First-principles data

compound & space group & method & result \\
\hline
monoclinic YRbTe₂O₈ & C2/c & r2SCAN meta-GGA & energy separation between the two highest valence bands 0.00 eV \\
tetragonal ZnAg₂Pd₅ & I4/mmm & r2SCAN meta-GGA & DOS at E_F 0.62 per eV per atom \\